Computed values

Crystal & Space group & Theory & Result \\
\hline
kagome-staircase Ni$_{3}$V$_{2}$O$_{8}$ & - & r²SCAN+U with the gap of HSE06, with independent particles & film's extinction coefficient k at 193 nm 1.33; film's refractive index n at 193 nm 2.29 \\
trigonal Nb$_{4}$W$_{2}$Mo$_{3}$ & P$\bar{3}$m1, No. 164 & r²SCAN, with independent particles & film's extinction coefficient k at 193 nm 3.18; film's refractive index n at 193 nm 1.01; thickness for an optical density of 3 at 193 nm 34 nm \\
trigonal FeCo$_{3}$Al$_{2}$ & P$\bar{3}$m1, No. 164 & r²SCAN+rVV10, with independent particles & film's extinction coefficient k at 193 nm 1.90; film's refractive index n at 193 nm 2.06 \\
monoclinic KCu$_{2}$H$_{3}$P$_{2}$O$_{8}$F$_{2}$ & C2/m, No. 12 & r²SCAN+U with the gap of HSE06, with independent particles & film's extinction coefficient k at 193 nm 0.18; film's refractive index n at 193 nm 1.63 \\
pilsenite (Bi$_{4}$Te$_{3}$) & R$\bar{3}$m, No. 166 & r²SCAN+D4, with independent particles & film's extinction coefficient k at 193 nm 1.10; film's refractive index n at 193 nm 1.18 \\
Ag2ZnI4 & I-4 & r²SCAN+rVV10 with the gap of HSE06, with independent particles & film's extinction coefficient k at 193 nm 1.18; film's refractive index n at 193 nm 2.46 \\